Simulation summary

compound  space group  system  theory  remark  result
Co2Ni2Ru  C2/m  (100) surface plane, 10.8 Å thick film  PBEsol+DMFT  -  electronic heat capacity coefficient γ 61.15 mJ/(mol K²)
C8H14O12Sr2  P2_1/c  -  r2SCAN+rVV10  -  isochoric heat capacity (50 K) 83 J/(mol K); isochoric heat capacity (100 K) 194 J/(mol K); isochoric heat capacity (200 K) 324 J/(mol K); isochoric heat capacity (298 K) 418 J/(mol K); isochoric heat capacity (600 K) 605 J/(mol K); isochoric heat capacity (1000 K) 724 J/(mol K)
Co3Ta  P6_3/mmc  (10-10) surface plane, 8.8 Å thick film  PBEsol+DMFT  -  electronic heat capacity coefficient γ 23.480 mJ/(mol K²)
AgCrS4Zr  P2/m  -  DFT (r2SCAN)  -  isochoric heat capacity (50 K) 43.4 J/(mol K); isochoric heat capacity (100 K) 93.1 J/(mol K); isochoric heat capacity (200 K) 143.5 J/(mol K); isochoric heat capacity (298 K) 158.9 J/(mol K); isochoric heat capacity (600 K) 170.8 J/(mol K); isochoric heat capacity (1000 K) 172.9 J/(mol K)
AgPdZr  I4mm  -  PBEsol+DMFT  -  electronic heat capacity coefficient γ 3.342 mJ/(mol K²)
Co6Ge4Pt  P3m1  ε_biax = +3% in the (0001) plane  PBEsol+DMFT  -  electronic heat capacity coefficient γ 69.33 mJ/(mol K²)
Co2SeTe3  C2/m  -  r2SCAN+rVV10  -  energy above hull 40 meV/atom; cohesive energy 3.56 eV/atom; states at Fermi level 0.49 per eV per atom; unenhanced Sommerfeld coefficient 6.96 mJ/(mol K²); density 7.51 g/cm³; formation energy with spin-orbit coupling -0.194 eV/atom
Bi2INdO4  P4/mmm  -  DFT (r2SCAN)  -  vibrational entropy (50 K) 33.6 J/(mol K); vibrational entropy (100 K) 87.2 J/(mol K); vibrational entropy (200 K) 174.4 J/(mol K); vibrational entropy (298 K) 240.0 J/(mol K); vibrational entropy (600 K) 368.8 J/(mol K); vibrational entropy (1000 K) 468.0 J/(mol K)
Mn9NbZr2  R-3m  -  DFT (r2SCAN)  -  energy above hull 112 meV/atom; cohesive energy 3.89 eV/atom; states at Fermi level 0.74 per eV per atom; unenhanced Sommerfeld coefficient 21.0 mJ/(mol K²); density 6.83 g/cm³
CaCdO2  R-3m  -  PET-OMAD-S (machine-learned potential)  -  lowest optical phonon at the zone centre (negative if imaginary) 132.0 cm⁻¹; mean linear thermal expansion coefficient at 300 K 12.45 10⁻⁶/K; thermal expansion coefficient across the c axis at 300 K 5.569 10⁻⁶/K; thermal expansion coefficient along the c axis at 300 K 26.21 10⁻⁶/K; mean Grüneisen parameter at 300 K 1.663; heat capacity at constant pressure at 300 K 88.32 J/(mol K)
NbAgAu  P4/nmm  -  DFT (r2SCAN)  -  energy above hull 22 meV/atom; cohesive energy 4.35 eV/atom; states at Fermi level 0.36 per eV per atom; unenhanced Sommerfeld coefficient 2.55 mJ/(mol K²); density 12.58 g/cm³; formation energy with spin-orbit coupling -0.124 eV/atom
MgNi4Zn8  I4/mmm  -  DFT (r2SCAN)  -  energy above hull 16 meV/atom; cohesive energy 2.68 eV/atom; states at Fermi level 0.38 per eV per atom; unenhanced Sommerfeld coefficient 11.6 mJ/(mol K²); density 7.47 g/cm³
Au2CoGaSc4  R-3m  -  PBEsol+DMFT  -  electronic heat capacity coefficient γ 14.088 mJ/(mol K²)
IrLaSc  Pnma  -  DFT (r2SCAN)  -  energy above hull 1 meV/atom; cohesive energy 5.80 eV/atom; states at Fermi level 0.94 per eV per atom; unenhanced Sommerfeld coefficient 6.63 mJ/(mol K²); density 8.82 g/cm³; formation energy with spin-orbit coupling -0.767 eV/atom
Al4Ca2CuPd  Amm2  -  DFT (r2SCAN)  -  energy above hull 0.0 meV/atom; cohesive energy 3.85 eV/atom; states at Fermi level 0.37 per eV per atom; unenhanced Sommerfeld coefficient 7.04 mJ/(mol K²); density 3.80 g/cm³
AsRh3Y  I4mm  -  DFT (r2SCAN)  -  energy above hull 39 meV/atom; cohesive energy 5.44 eV/atom; states at Fermi level 0.46 per eV per atom; unenhanced Sommerfeld coefficient 5.45 mJ/(mol K²); density 9.11 g/cm³
melt-quenched amorphous Sn8As50Sb12Te30  -  -  r2SCAN+rVV10  a learned potential made the glass  vibrational entropy at 300 K 5.36 k_B per atom; zero-point energy 22.2 meV/atom
MoO4Sc  Pbcn  -  r2SCAN+U  -  vibrational entropy (50 K) 3.6 J/(mol K); vibrational entropy (100 K) 19.8 J/(mol K); vibrational entropy (200 K) 63.6 J/(mol K); vibrational entropy (298 K) 103.8 J/(mol K); vibrational entropy (600 K) 193.2 J/(mol K); vibrational entropy (1000 K) 265.8 J/(mol K)
La7Ir4Pd  Cm  -  DFT (r2SCAN)  -  energy above hull 29 meV/atom; cohesive energy 5.75 eV/atom; states at Fermi level 0.63 per eV per atom; unenhanced Sommerfeld coefficient 17.8 mJ/(mol K²); density 9.02 g/cm³; formation energy with spin-orbit coupling -0.709 eV/atom
BaO2Pd  Cmcm  -  DFT (r2SCAN)  -  vibrational entropy (50 K) 12.0 J/(mol K); vibrational entropy (100 K) 36.0 J/(mol K); vibrational entropy (200 K) 76.8 J/(mol K); vibrational entropy (298 K) 108.0 J/(mol K); vibrational entropy (600 K) 171.2 J/(mol K); vibrational entropy (1000 K) 220.8 J/(mol K)
Co3In2RhZr2  Pn-3m  double counting: fixed, bands: r2scan, kelvin: 600  r2SCAN+DMFT at 600 K with a fixed double counting  -  magnetic ions' share of the states at the poorer edge of the gap by DMFT, taken as 0 if there is no gap or a wide band sets it 0.00 %; electronic heat capacity coefficient by DMFT 52.0 mJ/(mol K²)
Ba3Ga3NbSi2O14  P321  -  r2SCAN, harmonic, at constant volume  -  harmonic heat capacity at 298 K by r2SCAN 423 J/(mol K)
BiLaNi2Sb  P4/nmm  -  PBEsol+DMFT  -  electronic heat capacity coefficient γ 6.565 mJ/(mol K²)
F3N  P6_3mc  -  a learned potential, harmonic, on a structure that the potential relaxed and DFT didn't  -  ratio of the lowest phonon gap's upper edge to its lower (1 if there is no gap) by a learned potential 5.74; zero-point energy by a learned potential 75.3 meV per atom; vibrational entropy at 298 K by a learned potential 130.4 J/(mol K)